Computed values

Compound; Space group; Method; Result
SrBi2F11; Ibam, #72; r²SCAN; "mean atoms-in-molecules (AIM) charge on Sr 1.78 e; mean atoms-in-molecules (AIM) charge on Bi 2.84 e; mean atoms-in-molecules (AIM) charge on F -0.68 e"
La6Fe9Al4As; I4/mcm, #140; r²SCAN; "mean atoms-in-molecules (AIM) charge on La 0.97 e; mean atoms-in-molecules (AIM) charge on Fe -0.55 e; mean atoms-in-molecules (AIM) charge on Al 0.24 e; mean atoms-in-molecules (AIM) charge on As -1.87 e"
Sc3AuGe3; C2/m, #12; r²SCAN; "mean atoms-in-molecules (AIM) charge on Sc 1.52 e; mean atoms-in-molecules (AIM) charge on Au -1.26 e; mean atoms-in-molecules (AIM) charge on Ge -1.10 e"
Sr2Ni2Zn; C2/c; r²SCAN; "mean atoms-in-molecules (AIM) charge on Sr 1.22 e; mean atoms-in-molecules (AIM) charge on Ni -0.98 e; mean atoms-in-molecules (AIM) charge on Zn -0.48 e"
Rh2CuAl3; Cmmm, #65; r²SCAN; "mean atoms-in-molecules (AIM) charge on Rh -2.40 e; mean atoms-in-molecules (AIM) charge on Cu -1.05 e; mean atoms-in-molecules (AIM) charge on Al 1.95 e"
AgAu5; Amm2, #38; r²SCAN; "mean atoms-in-molecules (AIM) charge on Ag 0.26 e; mean atoms-in-molecules (AIM) charge on Au -0.05 e"
La8AsSe3S4; R-3m, #166; r²SCAN+rVV10; "mean atoms-in-molecules (AIM) charge on La 1.57 e; mean atoms-in-molecules (AIM) charge on As -1.80 e; mean atoms-in-molecules (AIM) charge on Se -1.46 e; mean atoms-in-molecules (AIM) charge on S -1.60 e"
Sr2Zn7F18; P-1, #2; r²SCAN; "mean atoms-in-molecules (AIM) charge on Sr 1.78 e; mean atoms-in-molecules (AIM) charge on Zn 1.51 e; mean atoms-in-molecules (AIM) charge on F -0.78 e"